Simulation summary

According to TASK, NaK2OI [P4/mmm, no. 123] has a mean electron mass of 0.47 m_e.
According to r2SCAN, InCo2Y2 [Cmmm, no. 65] has a shear modulus of 41.0 GPa, a Young's modulus of 104 GPa, a Poisson ratio of 0.27, a density of 6.48 g/cm³, a hydrostatic bulk modulus of 75.4 GPa and a universal anisotropy index of 0.29.
At the r2SCAN level, PbSb2O6-type strontium metaantimonate [P-31m, no. 162] shows a shear modulus of 50.2 GPa, a Young's modulus of 129 GPa, a Poisson ratio of 0.29, a density of 5.42 g/cm³, a hydrostatic bulk modulus of 90.4 GPa and a universal anisotropy index of 1.1.
At the r²SCAN+rVV10 level, an orthorhombic Sr2Si(100)/cubic Ge(111) stack shows a work of separation of 1.37 J/m², a shortest distance across of 2.66 Å and an interface dipole of -2.72 eV.
At the r²SCAN+rVV10 level, Zn2Cd2Te3Se [C2, no. 5] shows a highest phonon frequency of 218 cm-1, a highest longitudinal phonon frequency at gamma of 218 cm-1, a mean phonon frequency of 120 cm-1, a Debye temperature of the mean phonon frequency of 230 K, a widest phonon gap of 0 cm-1 and a zero point energy of 22.3 meV/atom.
At the r²SCAN+rVV10 level, SiAlZrON glass (19.3 at.% Si, 8.2 at.% Al, 8.2 at.% Zr, 58.5 at.% O and 5.8 at.% N) (remark: a learned potential made the glass) shows a density of 3.152 g/cm³, a Young's modulus of 93.546 GPa, a mean coordination of the cations of 4.430, a mean bond length of 1.808 Å and a formation energy of -2.949 eV/atom.
According to r2SCAN, Zn2Ba [C2/m, no. 12] has an interband ε2 (3 eV) of 11 and an interband ε2 (5 eV) of 3.2.
According to r2SCAN, In6Pd [P4/mmm, no. 123] has a volume of 24.5 Å³/atom.
According to r²SCAN+U, RhNiO4 [Cmmm, no. 65] has a plasma frequency of 3.02 eV, a rms Fermi velocity of 2.79 ×10⁵ m/s, a resistivity times mean free path of 17.2 ×10⁻¹⁶ Ω m², a lowest plasma frequency of 2.05 eV, a highest plasma frequency of 3.50 eV and a resistivity times mean free path along best axis of 13.3 ×10⁻¹⁶ Ω m².
At the r²SCAN-L level, ScCo2O6 [P-31m, no. 162] (on the lattice of Co2BiO6) shows a calculated band gap of 0.00 eV.
At the r2SCAN level, GaSrAsO [P6_3mc, no. 186] (at 300 K) shows a median speed (heat carriers along the worst direction) of 1.7 km/s and a median lifetime (heat carriers along the worst direction) of 17 ps.
According to r2SCAN, Zr2CuGe [P4/mmm] has a lowest optical phonon at the zone centre (negative if imaginary) of 65.89 cm⁻¹.